First-principles data

Compound; Symmetry; Method; Remark; Result
orthorhombic CoMnB; Pmma; DFT-r2SCAN; -; "volume of the conventional unit cell (18 atoms) 166.9 Å³; volume per atom 9.270 Å³"
beta-HfB2O5; -; r2SCAN, at 300 K with vibrations; -; "unit-cell volume (Z = 4) 274.6 Å³; volume per atom 8.580 Å³"
orthorhombic BiSb5Te8; Immm; MACE-MPA-0 (machine-learned potential); -; "conventional cell volume (Z = 2) 965.6 Å³; volume per atom 34.48 Å³"
monoclinic VNO2F6; C2/m; BEEF-vdW; -; unit cell volume (20 atoms) 280.0 Å³
trigonal SnSi3; P3m1; DFT-PBE; -; "unit cell volume 95.71 Å³; number of formula units Z 1"
SrCaZn2Cl8; I-4; SevenNet-0 (machine-learned potential); -; "unit cell volume 609.7 Å³; number of atoms in the cell 24"
triclinic ZrSnICl5; P1; DFT-HSE06; doubtful: this method may have relaxed the cell to another structure than the given one; unit cell volume (Z = 1) 263.0 Å³
tetragonal PdScY2; P4/mmm; DFT-r2SCAN; -; unit cell volume (4 atoms) 102.4 Å³
S; P3121; DFT-PBEsol; -; "unit cell volume 74.77 Å³; number of atoms in the cell 3"
trigonal SnAu2P2; P-3m1; DFT-PBEsol; -; "cell volume V 96.55 Å³; number of atoms in the cell 5"
orthorhombic Ru3TaTi2; Cmmm; PET-MAD-S 1.6 (machine-learned potential); -; "unit cell volume 180.5 Å³; number of formula units Z 2"
cubic MnTi7Ta4Hf4; P-43m; DFT-PBEsol; -; "cell volume 279.7 Å³; number of atoms in the cell 16"
monoclinic zinc metasilicate (ZnSiO3); C2/m; rigid-ion Morse (force field); doubtful: it relaxed to a cell whose proportions differ from the given one's by over 8%; "cell volume 215.7 Å³; number of atoms in the cell 20"
tetragonal FeCu2PbSe4; I-42m; DFT-r2SCAN; -; "volume of the unit cell 382.9 Å³; number of formula units Z 2"
monoclinic NbLaF7; P21/c; r2SCAN+rVV10; -; "unit cell volume 456.1 Å³; number of formula units Z 4"
Mn3Ta2O8; I41/a; PBE+D3; D3 may have made this false; "unit cell volume 1234 Å³; number of atoms in the cell 104; volume per atom 11.87 Å³"
Mg3GeS4; Cmmm; r2SCAN+rVV10; -; "cell volume 290.9 Å³; number of atoms in the cell 16"
La2MnPt7P3; I-4m2; DFT-r2SCAN; -; "cell volume 459.2 Å³; number of atoms in the cell 26; volume per atom 17.66 Å³"
hexagonal Zn10Hf4Sr3; P-6m2; r2SCAN+rVV10; -; "volume of the unit cell (17 atoms) 381.3 Å³; volume per atom 22.43 Å³"
cubic Al2Ta4C; Fd-3m; DFT-r2SCAN; -; volume of the conventional unit cell (112 atoms) 1689 Å³
tetragonal In2PSb; P-4m2; DFT-r2SCAN; -; "cell volume 120.9 Å³; number of formula units Z 1"
hexagonal germanium monoselenide (GeSe); P63mc; DFT-PBE; -; conventional cell volume (4 atoms) 117.7 Å³
orthorhombic CaSr2BaS4; Cmmm; DFT-r2SCAN; -; "cell volume 443.7 Å³; number of formula units Z 2"
hexagonal IrNbGe; P-6m2; DFT-r2SCAN; -; "volume of the conventional unit cell 46.24 Å³; number of atoms in the cell 3"
CaAu4Zn2; I4/mmm; DFT-r2SCAN; -; "conventional cell volume 255.5 Å³; number of formula units Z 2"
rock salt tantalum monocarbide; -; AM05; -; "volume of the conventional unit cell 87.23 Å³; number of formula units Z 4; volume per atom 10.90 Å³"
tetragonal Ru2TaTi; P4/mmm; MACE-MPA-0 (machine-learned potential); -; unit cell volume (Z = 1) 60.61 Å³
rhombohedral FeTiCl6; R3; optB88-vdW; -; "cell volume (hexagonal axes) 523.2 Å³; number of formula units Z 3"
K2SnH6; Fm-3m; PET-OMat-S (machine-learned potential); -; "unit cell volume 584.5 Å³; number of formula units Z 4"
monoclinic AlInS2; Cc; DFT (LDA); doubtful; cell volume (16 atoms) 353.3 Å³
tetragonal Pd4Ca3Si4N3; I4/mmm; DFT-r2SCAN; -; cell volume (Z = 2) 443.8 Å³
double perovskite SmBa2SbO6; -; DFT-r2SCAN; -; "cell volume 622.0 Å³; number of atoms in the cell 40"